{"compound": "CdZn2BeS4", "space_group": "I-42m", "method": "r2SCAN+rVV10", "unit cell volume (16 atoms) [Å³]": 305.9}
{"compound": "Sc3InS6", "space_group": "I41/amd", "method": "r2SCAN", "volume of the unit cell (Z = 8) [Å³]": 1842}
{"compound": "FeCoPt2", "space_group": "Cmmm", "method": "PBE", "volume of the unit cell (Z = 2) [Å³]": 110.2}
{"compound": "Cd₃Zn₄Se₇", "space_group": "R3m", "method": "r2SCAN+D4", "unit cell volume (hexagonal axes, 42 atoms) [Å³]": 1048}
{"compound": "double perovskite lanthanum magnesium titanate", "method": "r2SCAN+U", "unit-cell volume (20 atoms) [Å³]": 244.6}
{"compound": "BaCuSn₂", "space_group": "Cmcm", "method": "vdW-DF-cx", "unit cell volume [Å³]": 432.5, "number of formula units Z": 4, "volume per atom [Å³]": 27.03}
{"compound": "dhcp cobalt", "method": "r2SCAN", "unit cell volume [Å³]": 42.72, "number of atoms in the cell": 4}
{"compound": "RbCuPu2Se4", "space_group": "Cmcm", "method": "r2SCAN+rVV10", "volume of the unit cell (32 atoms) [Å³]": 868.5, "volume per atom [Å³]": 27.14}
{"compound": "Na2LiMoO3F3", "space_group": "R3", "method": "PBEsol", "conventional cell volume (hexagonal axes) [Å³]": 369.1, "number of atoms in the cell": 30}
{"compound": "Ga₈Te₂Se₃S₃", "space_group": "P3m1", "method": "PET-OMat-S+D3(BJ) (machine-learned potential)", "volume of the conventional unit cell [Å³]": 392.7, "number of atoms in the cell": 16}
{"compound": "C₄H₇I₂NS₂", "space_group": "Cc", "method": "rVV10", "cell volume [Å³]": 948.1, "number of formula units Z": 4, "volume per atom [Å³]": 14.81}
{"compound": "magnesium tetraboride (MgB₄)", "space_group": "Pnma", "method": "RPBE", "conventional cell volume [Å³]": 182.6, "number of formula units Z": 4}
{"compound": "InAl₃P₄", "space_group": "R3m", "method": "PET-MAD-S 1.6+D3(BJ) (machine-learned potential)", "unit-cell volume (hexagonal axes) [Å³]": 515.1, "number of formula units Z": 3}
{"compound": "germanium dioxide (GeO₂)", "space_group": "P2/m", "method": "r2SCAN", "unit-cell volume [Å³]": 729.0, "number of formula units Z": 25}
{"compound": "Ir₃CdN", "space_group": "Pm3̄m", "method": "PBE", "volume of the conventional unit cell [Å³]": 71.10, "number of atoms in the cell": 5}
{"compound": "KCu₃S₂", "space_group": "P3̄m1", "method": "HSE06", "volume of the conventional unit cell (6 atoms) [Å³]": 149.8}
{"compound": "SrTaNb₂O₆", "space_group": "Amm2", "method": "SevenNet-l3i5 (machine-learned potential)", "unit cell volume [Å³]": 263.5, "number of formula units Z": 2}
{"compound": "MgIn2GeN4", "space_group": "Pmn21", "method": "r2SCAN+rVV10", "conventional cell volume (16 atoms) [Å³]": 216.2}
{"compound": "IrTi₄Al₅", "space_group": "P4/mmm", "method": "HSE06", "unit cell volume (Z = 1) [Å³]": 156.3}
{"compound": "CsRb₃Pb₄I₁₂", "space_group": "Pm", "method": "r2SCAN", "conventional cell volume [Å³]": 897.6, "number of atoms in the cell": 20, "volume per atom [Å³]": 44.88}
{"compound": "bismuth scandate (BiScO₃)", "space_group": "I4/m", "method": "r2SCAN", "unit cell volume (40 atoms) [Å³]": 620.8}
{"compound": "Ga₂AlP₂As", "space_group": "P3m1", "method": "GFN1-xTB (tight binding)", "cell volume V (6 atoms) [Å³]": 134.0}
{"compound": "Ca₂La₃RuPb₃", "space_group": "P6₃/mcm", "method": "r2SCAN", "volume of the conventional unit cell [Å³]": 556.4, "number of formula units Z": 2}
{"compound": "BaFe₂Se₃", "space_group": "Pnma", "method": "PBEsol", "unit-cell volume (Z = 4) [Å³]": 538.3}
{"compound": "CdHg2Zn2Se5", "space_group": "I-4m2", "method": "HSE06", "cell volume [Å³]": 534.3, "number of atoms in the cell": 20, "volume per atom [Å³]": 26.71}
{"compound": "Y₂O₂BrI", "space_group": "P4mm", "method": "LDA", "conventional cell volume [Å³]": 123.3, "number of formula units Z": 1}
{"compound": "Be₂SnPbBi₄", "space_group": "I4̄", "method": "r2SCAN", "cell volume [Å³]": 504.1, "number of atoms in the cell": 16}
{"compound": "Cd₄ZnSe₅", "space_group": "I4̄m2", "method": "PBEsol", "unit cell volume [Å³]": 537.8, "number of formula units Z": 2}
{"compound": "beta-CsBiS₂", "method": "r2SCAN+rVV10", "cell volume [Å³]": 552.2, "number of formula units Z": 4, "volume per atom [Å³]": 34.51}
{"compound": "ScNi₆In₆", "space_group": "P6/mmm", "method": "r2SCAN", "unit cell volume (Z = 1) [Å³]": 208.4, "volume per atom [Å³]": 16.03}
{"compound": "cubic potassium tantalate", "method": "LDA", "unit cell volume [Å³]": 61.46, "number of atoms in the cell": 5}
{"compound": "Th₂ZnSb₂N₂", "space_group": "C2", "method": "r2SCAN", "volume of the unit cell (Z = 2) [Å³]": 309.7, "volume per atom [Å³]": 22.12}